First-principles data

cristobalite-like GeSe2 (I-42d) | r²SCAN | mean electron mass 0.72 m_e
KTiF5 (Imm2) | r²SCAN | energy of formation -3.56 eV/atom